DFT results

[PET-MAD-S 1.6 (machine-learned potential)] ScCu₅ (F4̄3m): conventional cell volume (Z = 4) = 314.7 Å³, volume per atom = 13.11 Å³
[AM05] BaPtGaSn₂ (Fmm2): conventional cell volume (20 atoms) = 490.6 Å³
[HSE06] LaRuPbSi (P2₁/m): conventional cell volume = 177.1 Å³, number of atoms in the cell = 8, volume per atom = 22.14 Å³
[r²SCAN] HfZrPt₁₂In₂ (I4/mmm): conventional cell volume = 517.5 Å³, number of formula units Z = 2
[GGA-PBEsol] gamma-SnF2 (P41212): conventional cell volume (Z = 4) = 208.6 Å³, volume per atom = 17.38 Å³
[PET-OMat-S+D3(BJ) (machine-learned potential)] Li2ZrN2 (P-3m1): conventional cell volume = 49.17 Å³, number of atoms in the cell = 5
[PBE+D3(BJ)] Hf2TiS6 (C2/m): conventional cell volume = 367.7 Å³, number of formula units Z = 2
[HSE06] KBiS₂ (P3̄m1): conventional cell volume (Z = 1) = 110.2 Å³
[r²SCAN] Cd2ZnSSe2 (P3m1): conventional cell volume (12 atoms) = 307.3 Å³, volume per atom = 25.61 Å³
[GGA-PBEsol] ScYAl₂O₆ (P3̄m1): conventional cell volume = 109.8 Å³, number of formula units Z = 1, volume per atom = 10.98 Å³
[BEEF-vdW] In₂NP (P3m1): conventional cell volume = 169.9 Å³, number of atoms in the cell = 8
[GGA-PBEsol] Ir₅Pt (P4/mmm): conventional cell volume = 85.47 Å³, number of atoms in the cell = 6, volume per atom = 14.24 Å³
[GGA-PBEsol] CdBe₄S₃Se₂ (R3m): conventional cell volume (hexagonal axes) = 513.5 Å³, number of formula units Z = 3
[GGA-PBEsol] CaZn (Pm3̄m): conventional cell volume = 47.14 Å³, number of formula units Z = 1, volume per atom = 23.57 Å³